RuMn3N (C2) by PET-OMat-S (machine-learned potential) (remark: not the ground state; doubtful: it relaxed to a cell whose proportions differ from the given one's by over 8%) -> unit cell volume 227.0 Å³, number of formula units Z 4, volume per atom 11.35 Å³
Y2ScAlN4 (R-3m) by DFT-PBE -> unit cell volume (hexagonal axes, 24 atoms) 296.4 Å³
Cl$_{2}$O$_{2}$U (Pnma) by DFT (r2SCAN) -> unit cell volume 431.2 Å³, number of atoms in the cell 20
AuY$_{4}$Zn (P4/mmm) by DFT-PBEsol -> unit cell volume (Z = 1) 152.4 Å³
B$_{4}$Ta$_{3}$ (Immm) by SCAN+rVV10 -> unit cell volume 142.5 Å³, number of formula units Z 2, volume per atom 10.18 Å³
C1 In1 Lu3 (Pm-3m) by MACE-MPA-0 (machine-learned potential) -> unit cell volume 110.2 Å³, number of formula units Z 1
BiGdPd (F-43m) by vdW-DF3-opt2 -> unit cell volume 303.2 Å³, number of atoms in the cell 12, volume per atom 25.27 Å³
TiNbVBi (I4/mmm) by r²SCAN+SOC -> unit cell volume 290.2 Å³, number of formula units Z 4, volume per atom 18.14 Å³